Computed values

Pb4H6Cl10Si4 in No. 2, at p = 1.5 GPa by DFT-LDA => CBM effective mass 0.76 m0
Na5CaBr7 (sodium calcium bromide) in No. 63 by r2SCAN+rVV10 => CBM effective mass 1.10 m0
PtGeTe in No. 198 by r2SCAN meta-GGA => CBM effective mass 0.82 m0
In3Ga3SeTe5 in No. 8 by mBEEF => CBM effective mass 0.23 m0
Na2HfSeO6 in No. 148 by DFT (PBEsol) => CBM effective mass 0.53 m0
AgAl11O17 (silver aluminum oxide) in No. 63 by r2SCAN meta-GGA => CBM effective mass 0.74 m0
TlSbF4 in No. 5 by mBJ => CBM effective mass 1.11 m0
YPaSe4 (yttrium protactinium selenide) in No. 12 by r2SCAN+rVV10 => CBM effective mass 6.30 m0
C2I4O2Pt2 in No. 15, (001) in-plane biaxial strain of -2.25%, no out-of-plane cell relaxation by r2SCAN+D3(BJ) (remark: doubtful) => CBM effective mass 1.63 m0
SrFeOS in No. 11 by r2SCAN meta-GGA => CBM effective mass 1.50 m0
Cs3CmSb2O6 in No. 164 by r2SCAN meta-GGA => CBM effective mass 1.70 m0
LaAcO2Te in No. 107 by r2SCAN meta-GGA => CBM effective mass 0.67 m0